Calculated properties

When monoclinic Ag3ZnSn (P21/m) is calculated with r2SCAN meta-GGA, the unit cell volume (10 atoms) is 187.3 Å³.